- trigonal CuPd$_{2}$Pt$_{3}$ in P$\bar{3}$m1, No. 164, (10$\bar{1}$0) facet, 7.1 Å film: GGA-PBEsol near-Fermi-level density of states (DOS, window half-width ≈ 0.2 eV) 1.541 states/eV per atom
- hexagonal AlLa$_{3}$S$_{7}$Zn in P6$_{3}$, No. 173, Mg atom occupying an Al lattice site, in the growth that favours it most: r2SCAN with HSE06 band edges defect formation energy E^f for a mid-gap Fermi level 0.80 eV
- CsPrZnTe3 in Cmcm: r2SCAN+rVV10 u$_{rms}$(Cs) along a at 298 K 0.144 Å, rms displacement u$_{rms}$ of Cs along [010] at T = 298 K 0.146 Å, square root of the c-axis mean-square displacement (MSD) of Cs at 298 K 0.206 Å, u$_{rms}$(Pr) along a at 298 K 0.104 Å, rms displacement u$_{rms}$ of Pr along [010] at T = 298 K 0.148 Å, square root of the c-axis mean-square displacement (MSD) of Pr at 298 K 0.113 Å
- orthorhombic Ag$_{2}$SbSe$_{3}$ in Cmc2$_{1}$, No. 36: r2SCAN+rVV10 average Ag Bader charge 0.34 e, average Sb Bader charge 0.96 e, average Se Bader charge -0.55 e
- orthorhombic CaHf$_{2}$MnN$_{4}$ in Cmcm, No. 63: r²SCAN size of the Mn NMR quadrupolar coupling C$_{Q}$ 10.8 MHz, maximum manganese nuclear quadrupole resonance (NQR) frequency 3.21 MHz, Hf-site V$_{zz}$ 8.25 ×10²¹ V/m², η of the EFG at Hf 0.23, size of the Hf NMR quadrupolar coupling C$_{Q}$ 672 MHz, maximum hafnium nuclear quadrupole resonance (NQR) frequency 143 MHz
- orthorhombic ordered Mg$_{0.75}$Hg$_{0.25}$Se in Pmn2$_{1}$, No. 31, electrons: r2SCAN + SOC thermopower at room temperature for a doping level of 1e+18 cm⁻³ -298 uV/K, thermopower at room temperature for a doping level of 1e+19 cm⁻³ -124 uV/K, thermopower at room temperature for a doping level of 1e+20 cm⁻³ -34 uV/K
- Ca6Zn5Sn in Immm: r²SCAN unscreened free-carrier plasma energy ħω_p 4.63 eV, smallest principal Drude plasma energy ħω_p 3.82 eV, lowest plasmon energy ħω_pl 11.71 eV, plasmonic FOM (−Re ε/Im ε) at 633 nm 0.41, solar-weighted absorptance of an optically thick sample 34 %, daylight transmittance of a 10 nm film 36 %
- tetragonal CuGeTa$_{4}$ in I422, No. 97: r²SCAN rigidity modulus 134 GPa, E 333 GPa, ν 0.25, density 14.6 g cm⁻³, bulk modulus 218 GPa, elastic anisotropy index Aᵁ 0.13